First-principles data

Compound	Space group	Method	Result
ZnTiO3	Pna21	GGA-PBE	unit cell volume 208.7 Å³; number of atoms in the cell 20
Ru4Al5Ge	Cmmm	GGA-PBEsol	unit cell volume 270.2 Å³; number of formula units Z 2; volume per atom 13.51 Å³
TiZr2NbSi4	Pmmm	PET-MAD-S 1.6 (machine-learned potential)	unit cell volume 133.5 Å³; number of atoms in the cell 8
Ni	-	GGA-PBEsol	unit cell volume (4 atoms) 41.42 Å³; volume per atom 10.36 Å³